Simulation summary

Formula	Symmetry	Theory	Result
Rb3NaPb2F9	P-3m1	r2SCAN	volume of the conventional unit cell (Z = 1) 287.2 Å³
ZrNb2Al4	I4/mmm	r2SCAN	conventional cell volume 245.3 Å³; number of atoms in the cell 14
RuTaN2	Pmma	optB86b-vdW	conventional cell volume 81.70 Å³; number of atoms in the cell 8; volume per atom 10.21 Å³
RuFe3Li2O8	Cc	r2SCAN+U	unit cell volume 577.4 Å³; number of formula units Z 4
InSb	-	PBE	unit cell volume (Z = 4) 292.4 Å³
CHAsO	P3m1	optB86b-vdW	volume of the conventional unit cell (Z = 1) 41.72 Å³; volume per atom 10.43 Å³
hexagonal ZnSe	-	revPBE+D3(BJ)	cell volume V (4 atoms) 89.29 Å³
Ni5RuSi6	Pmm2	HSE12s+SOC	unit cell volume (12 atoms) 137.6 Å³; volume per atom 11.47 Å³
Sn3ScAs4	Pm-3m	LDA	unit cell volume (Z = 1) 180.4 Å³
TiRuO4	Cmmm	SevenNet-l3i5 (machine-learned potential)	unit cell volume (Z = 2) 129.4 Å³
RbAgSn3	I4mm	r2SCAN+rVV10	unit cell volume (Z = 2) 288.9 Å³; volume per atom 28.89 Å³
BiRh2Y5	I4/mcm	r2SCAN	cell volume V (Z = 4) 828.8 Å³; volume per atom 25.90 Å³